DFT results

As2Br6In3Y (space group Fmmm)
functional: MACE-MPA-0 (machine-learned potential)
volume of the unit cell (48 atoms): 1507 Å³

Ge3N4 (germanium nitride) (space group P31c)
functional: AM05
volume of the unit cell (28 atoms): 358.6 Å³

ilmenite-type CaPbO3 (space group R-3)
functional: r2SCANh
volume of the unit cell (hexagonal axes): 429.0 Å³
number of formula units Z: 6
volume per atom: 14.30 Å³

Sr6Mn2TiGe3O18 (space group P3m1)
functional: r2SCAN meta-GGA
volume of the unit cell (30 atoms): 333.6 Å³

Be4LaN4Na (space group P4/mcc)
functional: r2SCAN meta-GGA
volume of the unit cell (20 atoms): 225.0 Å³

MnNi3Rh3Ta (space group Amm2)
functional: BEEF-vdW
volume of the unit cell (Z = 2): 214.8 Å³

Al2O6ScY (space group P-3m1)
functional: PET-OMat-S (machine-learned potential)
volume of the unit cell (Z = 1): 113.0 Å³
volume per atom: 11.30 Å³

Ag3Cu2 (space group P4mm)
functional: r2SCAN meta-GGA
volume of the unit cell (10 atoms): 149.8 Å³